According to r2SCAN, SrInGa (Imm2) has a formation energy per atom of -0.56 eV/atom.
At the r2SCAN+rVV10 level, orthorhombic MgCd2Se2Te (Imm2) shows a formation energy per atom of -0.85 eV/atom.
At the r2SCAN+rVV10 level, orthorhombic BaLaNiTe3 (Cmcm) shows a formation energy per atom of -1.43 eV/atom.
At the HSE06 level, orthorhombic Ba2WO5 (Pnma) shows a formation energy per atom of -2.73 eV/atom.
At the r2SCAN level, orthorhombic CsBa2Au3 (Cmcm) shows a formation energy per atom of -0.65 eV/atom.
At the r2SCAN level, trigonal Zn2NiTi3O9 (P-3) shows a formation energy per atom of -2.60 eV/atom.
At the r2SCAN+rVV10 level, cubic tantalum nitride shows a formation energy per atom of -1.05 eV/atom. Experiment gives TaN (phase not stated) a formation enthalpy of -58.2 kcal/mol (298 K).
According to rev-vdW-DF2, Pb3CdSe2Te2 (R-3m) has a formation energy per atom of -0.50 eV/atom.